DFT results

| compound | symmetry | method | result |
|---|---|---|---|
| LaZrAs | I4/mmm | DFT (r2SCAN) | E_above_hull 93 meV/atom; cohesive energy of the solid 5.30 eV per atom; N(E_F) 0.55 per eV per atom; γ_band 3.90 mJ/(mol K²); volumetric mass density 6.77 g/cm³ |
| K2Tl2IrO6 | C2/m | DFT (r2SCAN) | E_above_hull 0.0 meV/atom; cohesive energy of the solid 3.87 eV per atom; N(E_F) 0.25 per eV per atom; γ_band 6.5 mJ/(mol K²); volumetric mass density 7.22 g/cm³; SOC-corrected formation energy -1.130 eV per atom |
| Fe6CoGe | P4/mmm | DFT (r2SCAN) | E_above_hull 31 meV/atom; cohesive energy of the solid 4.65 eV per atom; N(E_F) 0.56 per eV per atom; γ_band 10.64 mJ/(mol K²); volumetric mass density 8.14 g/cm³ |
| PdSbO4 | I4_1md | DFT (r2SCAN) | E_above_hull 0.0 meV/atom; cohesive energy of the solid 4.05 eV per atom; N(E_F) 0.12 per eV per atom; γ_band 1.62 mJ/(mol K²); volumetric mass density 6.99 g/cm³; SOC-corrected formation energy -1.048 eV per atom |
| VCr2C2 | Cmcm | DFT (r2SCAN) | E_above_hull 79 meV/atom; N(E_F) 0.60 per eV per atom; γ_band 7.05 mJ/(mol K²); volumetric mass density 6.18 g/cm³ |
| Cu3WSe4 | P-43m | DFT (r2SCAN) | E_above_hull 76 meV/atom; cohesive energy of the solid 4.00 eV per atom; N(E_F) 0.54 per eV per atom; γ_band 10.16 mJ/(mol K²); volumetric mass density 6.42 g/cm³; SOC-corrected formation energy -0.271 eV per atom |
| Sr2PtGa7 | P-4m2 | DFT (r2SCAN) | E_above_hull 47 meV/atom; cohesive energy of the solid 3.49 eV per atom; N(E_F) 0.33 per eV per atom; γ_band 7.9 mJ/(mol K²); volumetric mass density 6.97 g/cm³; SOC-corrected formation energy -0.566 eV per atom |
| Ba5Zn2In | I4/mcm | DFT (r2SCAN) | E_above_hull 23 meV/atom; cohesive energy of the solid 2.19 eV per atom; N(E_F) 0.58 per eV per atom; γ_band 10.96 mJ/(mol K²); volumetric mass density 4.53 g/cm³ |
| YMg2Al6 | P6/mmm | DFT (r2SCAN) | E_above_hull 85 meV/atom; cohesive energy of the solid 3.36 eV per atom; N(E_F) 0.37 per eV per atom; γ_band 7.74 mJ/(mol K²); volumetric mass density 2.85 g/cm³ |
| FeBe4Al | F-43m | DFT (r2SCAN) | E_above_hull 0.0 meV/atom; cohesive energy of the solid 4.10 eV per atom; N(E_F) 0.26 per eV per atom; γ_band 3.66 mJ/(mol K²); volumetric mass density 3.63 g/cm³ |
| MgRuSi | Pnma | DFT (r2SCAN) | E_above_hull 0.0 meV/atom; cohesive energy of the solid 4.74 eV per atom; N(E_F) 0.36 per eV per atom; γ_band 2.58 mJ/(mol K²); volumetric mass density 5.55 g/cm³ |
| Ti8NiZn3 | P4/mmm | DFT (r2SCAN) | E_above_hull 1 meV/atom; cohesive energy of the solid 4.09 eV per atom; N(E_F) 0.84 per eV per atom; γ_band 23.9 mJ/(mol K²); volumetric mass density 5.63 g/cm³ |